{"compound": "tetragonal DyCr2Si2 (001) surface", "space_group": "I4/mmm, #139", "system": "terminated by Si over 2 Cr", "method": "r2SCAN", "work function [eV]": 4.9}
{"compound": "trigonal Zr4WGe3 (0001) surface", "space_group": "P-31m, #162", "method": "r2SCAN", "work function [eV]": 3.1}
{"compound": "tetragonal Sr2Pt2Pd2P3 (100) surface", "space_group": "I-4m2, #119", "system": "film 8.3 angstroms in thickness", "method": "PBEsol", "work function [eV]": 4.0}
{"compound": "HfZrO", "space_group": "P21/c", "system": "(001) surface", "method": "r2SCAN", "work function [eV]": 3.2}
{"compound": "ZrMn2Ir3", "space_group": "P-3m1", "system": "(10-11) surface", "method": "r2SCAN", "work function [eV]": 4.3}
{"compound": "FeB-type ZrGe (110) surface", "method": "r2SCAN", "work function [eV]": 3.6}
{"compound": "hexagonal CaHg3 (0001) surface", "space_group": "P63/mmc, #194", "method": "r2SCAN", "work function [eV]": 3.8}
{"compound": "cubic ScCo4Cd (100) surface", "space_group": "F-43m, #216", "method": "r2SCAN", "work function [eV]": 4.3}
{"compound": "orthorhombic BaMg2Cu (041) surface", "space_group": "Cmcm, #63", "method": "r2SCAN", "work function [eV]": 2.9}
{"compound": "famatinite Cu3SbS4", "space_group": "I-42m", "system": "(102) surface", "method": "r2SCAN", "work function [eV]": 5.4}
{"compound": "HfCuSi", "space_group": "Pnma", "system": "(112) surface", "method": "r2SCAN", "work function [eV]": 4.3}
{"compound": "hexagonal C40 TiSi2 (11-20) surface", "experimental value": "TiSi2 (Fddd): work function 4 eV (approximate mid-value of reported values)", "method": "PBEsol", "work function [eV]": 3.9}
{"compound": "tetragonal RhAl8 (100) surface", "space_group": "I4/mmm, #139", "system": "film 12.6 angstroms in thickness", "method": "PBEsol", "work function [eV]": 4.0}
{"compound": "tetragonal SrPd4Si2 (211) surface", "space_group": "P42/mnm, #136", "method": "r2SCAN", "work function [eV]": 3.5}
{"compound": "tetragonal Zn7Al (100) surface", "space_group": "I4/mmm, #139", "system": "film 9.7 angstroms in thickness", "method": "r²SCAN+D3(BJ)", "work function [eV]": 4.5}
{"compound": "monoclinic SnTe5 (111) surface", "space_group": "P2/m, #10", "method": "r2SCAN", "work function [eV]": 4.8}
{"compound": "hexagonal Ni2Si (11-20) surface", "space_group": "P-62m, #189", "system": "terminated by 2 Ni over Ni", "experimental value": "Ni2Si (Pnma): work function 4.94 eV", "method": "r2SCAN", "work function [eV]": 4.9}
{"compound": "monoclinic YP5 (001) surface", "space_group": "P21/m, #11", "system": "film 5.2 angstroms in thickness", "method": "PBEsol", "remark": "doubtful", "work function [eV]": 4.7}
{"compound": "TiCoNiCu", "system": "(110) thin film, approx. thickness 8 Å, Al instead of the outermost Cu", "method": "r2SCAN", "remark": "doubtful: the cells may be in different spin or electronic states, so their differences needn't come from the stated change", "work function [eV]": 4.6}
{"compound": "orthorhombic Sc3S (021) surface", "space_group": "Cmcm, #63", "method": "r²SCAN+rVV10", "work function [eV]": 3.2}
{"compound": "tetragonal Cr2CoB2 (101) surface", "space_group": "P4/mbm, #127", "system": "film 5.2 angstroms in thickness", "method": "PBEsol", "remark": "doubtful", "work function [eV]": 4.4}
{"compound": "Zr5AlPb2", "space_group": "I4/mcm", "system": "(101) surface, 9.9 Å film", "method": "r²SCAN+rVV10", "work function [eV]": 3.7}
{"compound": "monoclinic Ti2IrSi2 (010) surface", "space_group": "C2/m, #12", "system": "film 3.9 angstroms in thickness", "method": "HSE06", "work function [eV]": 4.5}
{"compound": "BiMn7O12", "space_group": "Cm", "system": "(20-1) surface, ending in 2 O over O and 3 Mn", "method": "r2SCAN", "work function [eV]": 5.1}
{"compound": "tetragonal Zr2PtGa2 (100) surface", "space_group": "P4/mbm, #127", "system": "film 13.0 angstroms in thickness", "method": "PBEsol", "work function [eV]": 3.7}
{"compound": "orthorhombic Sc2PtPdGa4 (010) surface", "space_group": "Amm2, #38", "system": "film 10.6 angstroms in thickness", "method": "r2SCAN", "work function [eV]": 4.4}
{"compound": "trigonal IrRhCoCu (11-20) surface", "space_group": "P3m1, #156", "system": "film 7.9 angstroms in thickness", "method": "r2SCAN", "remark": "doubtful", "work function [eV]": 4.4}
{"compound": "cubic VIrGe (311) surface", "space_group": "F-43m, #216", "system": "terminated by half a plane of Ir over V", "method": "r2SCAN", "work function [eV]": 3.9}
{"compound": "hexagonal MnNi3Ge2 (0001) surface", "space_group": "P63/mmc, #194", "method": "r2SCAN", "work function [eV]": 4.7}
{"compound": "CaLa2Ni2", "space_group": "Cmmm", "system": "(100) surface, 8.3 Å film", "method": "HISS", "work function [eV]": 2.3}
{"compound": "Ti3O5", "space_group": "C2/m", "system": "(001) surface, ending in TiO over O", "method": "r2SCAN", "work function [eV]": 2.4}
{"compound": "tetragonal Ho2Au2Sn (001) surface", "space_group": "P42/mnm, #136", "system": "terminated by 2 Ho over Au", "method": "r2SCAN", "work function [eV]": 3.1}